Calculated properties

At the r2SCAN+rVV10 with HSE06 band edges level, Fm-3m LiCl(100) on F-43m BeSe(110), fit 2 shows a band offset VBM(film) − VBM(substrate) of -2.67 eV and a band offset CBM(film) − CBM(substrate) of 1.89 eV.
In the lab, the interface of ZnSe with CuGaSe2 shows a valence band offset of 0.6 eV (in size, core-level XPS). At the r2SCAN+rVV10 level, a film of CuGaSe2 (110) [I-42d] on ZnSe (110) [F-43m] shows a band offset VBM(film) − VBM(substrate) of 0.97 eV.
According to r2SCAN+rVV10 with HSE06 band edges, a film of HfS2 (0001) [P-3m1] on Se (10-10) [P3121] has a band offset VBM(film) − VBM(substrate) of -1.49 eV and a band offset CBM(film) − CBM(substrate) of -1.22 eV.
According to r2SCAN+rVV10 with HSE06 band edges, a film of ZnPdF6 (0001) [R-3] on MoTe2 (0001) [P63/mmc] has a band offset VBM(film) − VBM(substrate) of -3.23 eV and a band offset CBM(film) − CBM(substrate) of -0.535 eV.